Within PBEsol, post-perovskite Ga₂O₃ is found to have a relative energy vs. the R3̄c polymorph of 246.1 meV atom⁻¹.